DFT results

CaS3O10 (P21/c) was studied in r2SCAN, where its second-order elastic constant C46 equals 3.0 GPa. Within r2SCAN, Ti5AlSb2 (I4/mcm) is found to have a second-order elastic constant C11 of 240 GPa, a second-order elastic constant C12 of 94.6 GPa, a second-order elastic constant C13 of 61.5 GPa, a second-order elastic constant C33 of 217 GPa, a second-order elastic constant C44 of 59.5 GPa and a second-order elastic constant C66 of 87.0 GPa. Ce2SiO4Se (Pbcm) was studied in r²SCAN+U, where its second-order elastic constant C44 equals 51.6 GPa, its second-order elastic constant C55 equals 45.0 GPa and its second-order elastic constant C66 equals 45.6 GPa. Within r2SCAN, Zr2ZnP (P2_1/m) is found to have a second-order elastic constant C46 of 27.2 GPa. Within r²SCAN+U, CrTa2O5N (P21) is found to have a second-order elastic constant C44 of 116 GPa, a second-order elastic constant C55 of 113 GPa, a second-order elastic constant C66 of 219 GPa, a second-order elastic constant C15 of 5.0 GPa, a second-order elastic constant C25 of 1.6 GPa and a second-order elastic constant C35 of 10.8 GPa. WNi8 (I4/mmm) was studied in r2SCAN, where its second-order elastic constant C11 equals 397 GPa, its second-order elastic constant C12 equals 114 GPa, its second-order elastic constant C13 equals 206 GPa, its second-order elastic constant C33 equals 325 GPa, its second-order elastic constant C44 equals 147 GPa and its second-order elastic constant C66 equals 60.5 GPa. Within r²SCAN+rVV10, Sr2GaSnAs (P2_1/m) is found to have a second-order elastic constant C44 of 25.0 GPa, a second-order elastic constant C55 of 15.5 GPa, a second-order elastic constant C66 of 21.1 GPa, a second-order elastic constant C15 of 8.2 GPa, a second-order elastic constant C25 of -1.3 GPa and a second-order elastic constant C35 of 3.1 GPa. Within r2SCAN, Ca5AgAu4 (P4/mmm) is found to have a second-order elastic constant C11 of 75.4 GPa, a second-order elastic constant C12 of 40.5 GPa, a second-order elastic constant C13 of 39.9 GPa, a second-order elastic constant C33 of 74.5 GPa, a second-order elastic constant C44 of 22.2 GPa and a second-order elastic constant C66 of 22.1 GPa. Within r2SCAN, BaPt2Ge2 (Cmcm) is found to have a second-order elastic constant C44 of 36.5 GPa, a second-order elastic constant C55 of 5.5 GPa and a second-order elastic constant C66 of 52.3 GPa. IrNb3S8 (C2/c) was studied in r²SCAN+rVV10, where its second-order elastic constant C46 equals 5.4 GPa. thiospinel CuNi2S4 was studied in r2SCAN, where its second-order elastic constant C11 equals 149 GPa, its second-order elastic constant C12 equals 91.0 GPa and its second-order elastic constant C44 equals 53.1 GPa. Within r²SCAN+rVV10, anti-Th3P4-type La4Bi3 is found to have a second-order elastic constant C11 of 109 GPa, a second-order elastic constant C12 of 25.8 GPa and a second-order elastic constant C44 of 22.8 GPa. Within r2SCAN, Zr4Os2N (Fd-3m) is found to have a second-order elastic constant C11 of 341 GPa, a second-order elastic constant C12 of 136 GPa and a second-order elastic constant C44 of 94.1 GPa. Ba5Si4 (C2/m) was studied in r2SCAN, where its second-order elastic constant C44 equals 30.6 GPa, its second-order elastic constant C55 equals 15.5 GPa, its second-order elastic constant C66 equals 22.8 GPa, its second-order elastic constant C15 equals -5.2 GPa, its second-order elastic constant C25 equals 1.0 GPa and its second-order elastic constant C35 equals -14.3 GPa. CuPdF6 (P-1) was studied in r2SCAN, where its second-order elastic constant C24 equals -6.8 GPa, its second-order elastic constant C25 equals -7.4 GPa, its second-order elastic constant C26 equals -0.7 GPa, its second-order elastic constant C34 equals -1.4 GPa, its second-order elastic constant C35 equals -2.6 GPa and its second-order elastic constant C36 equals 2.1 GPa. Ni3Au2In2 (R-3m) was studied in r2SCAN, where its second-order elastic constant C11 equals 195 GPa, its second-order elastic constant C12 equals 132 GPa, its second-order elastic constant C13 equals 97.2 GPa, its second-order elastic constant C33 equals 184 GPa, its second-order elastic constant C44 equals 21.2 GPa and its second-order elastic constant C14 equals -6.5 GPa. KNd(SO4)2·H2O (P2_1/c) was studied in r2SCAN, where its second-order elastic constant C46 equals 7.3 GPa. Ta4BTe8 (Pbam) was studied in r²SCAN+rVV10, where its second-order elastic constant C11 equals 30.5 GPa, its second-order elastic constant C12 equals 14.8 GPa, its second-order elastic constant C13 equals 8.7 GPa, its second-order elastic constant C22 equals 78.1 GPa, its second-order elastic constant C23 equals 20.6 GPa and its second-order elastic constant C33 equals 106 GPa. Sr2Fe2(PO4)3F2 (P-1) was studied in r²SCAN+U, where its second-order elastic constant C24 equals 6.5 GPa, its second-order elastic constant C25 equals -3.5 GPa, its second-order elastic constant C26 equals -4.0 GPa, its second-order elastic constant C34 equals -1.1 GPa, its second-order elastic constant C35 equals -3.0 GPa and its second-order elastic constant C36 equals -0.4 GPa. farringtonite Mg3(PO4)2 (P21/c) was studied in r2SCAN, where its second-order elastic constant C11 equals 208 GPa, its second-order elastic constant C12 equals 59.7 GPa, its second-order elastic constant C13 equals 65.4 GPa, its second-order elastic constant C22 equals 139 GPa, its second-order elastic constant C23 equals 33.1 GPa and its second-order elastic constant C33 equals 121 GPa. Mg2ZrIn4Sn (I4/mmm) was studied in r2SCAN, where its second-order elastic constant C11 equals 87.1 GPa, its second-order elastic constant C12 equals 41.6 GPa, its second-order elastic constant C13 equals 55.2 GPa, its second-order elastic constant C33 equals 92.0 GPa, its second-order elastic constant C44 equals 30.4 GPa and its second-order elastic constant C66 equals 26.7 GPa. Within r2SCAN, Ni9Zn2Ga (P4/mmm) is found to have a second-order elastic constant C11 of 252 GPa, a second-order elastic constant C12 of 169 GPa, a second-order elastic constant C13 of 169 GPa, a second-order elastic constant C33 of 251 GPa, a second-order elastic constant C44 of 127 GPa and a second-order elastic constant C66 of 126 GPa. C2H7GdO8S (P-1) was studied in r²SCAN+rVV10, where its second-order elastic constant C45 equals -0.8 GPa, its second-order elastic constant C46 equals 4.9 GPa and its second-order elastic constant C56 equals 1.6 GPa. Ag2MnAlS4 (I-4) was studied in r2SCAN, where its second-order elastic constant C11 equals 76.8 GPa, its second-order elastic constant C12 equals 63.6 GPa, its second-order elastic constant C13 equals 58.7 GPa, its second-order elastic constant C33 equals 77.3 GPa, its second-order elastic constant C44 equals 18.2 GPa and its second-order elastic constant C66 equals 21.9 GPa. Within r2SCAN, Ho2OsGe2 (C2/m) is found to have a second-order elastic constant C46 of -1.0 GPa. YNbRh2Bi2 (Pmn2_1) was studied in r2SCAN, where its second-order elastic constant C11 equals 188 GPa, its second-order elastic constant C12 equals 84.9 GPa, its second-order elastic constant C13 equals 80.6 GPa, its second-order elastic constant C22 equals 179 GPa, its second-order elastic constant C23 equals 79.6 GPa and its second-order elastic constant C33 equals 196 GPa. HfZn2Ga (P4/mmm) was studied in r2SCAN, where its second-order elastic constant C11 equals 211 GPa, its second-order elastic constant C12 equals 80.4 GPa, its second-order elastic constant C13 equals 71.1 GPa, its second-order elastic constant C33 equals 194 GPa, its second-order elastic constant C44 equals 83.4 GPa and its second-order elastic constant C66 equals 92.5 GPa. Within r²SCAN+rVV10, IrAsS4 (C2/m) is found to have a second-order elastic constant C46 of -27.4 GPa. Y2Mg3Cu2 (C2/m) was studied in r2SCAN, where its second-order elastic constant C46 equals 3.3 GPa. C6H8Cu2Mo3N6O10 (P-1) was studied in r²SCAN+rVV10, where its second-order elastic constant C24 equals 0.0 GPa, its second-order elastic constant C25 equals 0.3 GPa, its second-order elastic constant C26 equals 9.3 GPa, its second-order elastic constant C34 equals -0.3 GPa, its second-order elastic constant C35 equals -6.7 GPa and its second-order elastic constant C36 equals 12.1 GPa. La2O2Se (I4/mmm) was studied in r2SCAN, where its second-order elastic constant C11 equals 167 GPa, its second-order elastic constant C12 equals 39.3 GPa, its second-order elastic constant C13 equals 37.5 GPa, its second-order elastic constant C33 equals 120 GPa, its second-order elastic constant C44 equals 9.6 GPa and its second-order elastic constant C66 equals 52.0 GPa. MnPO4 (P-1) was studied in r²SCAN+U, where its second-order elastic constant C11 equals 79.1 GPa, its second-order elastic constant C12 equals 32.1 GPa, its second-order elastic constant C13 equals 32.3 GPa, its second-order elastic constant C22 equals 137 GPa, its second-order elastic constant C23 equals 42.7 GPa and its second-order elastic constant C33 equals 248 GPa.